Simulation summary

At the Stillinger-Weber (force field) level, ordered Zn₀.₅Hg₀.₅Se₀.₂₅Te₀.₇₅ [No. 156] shows a volume of 29.6 Å3/atom.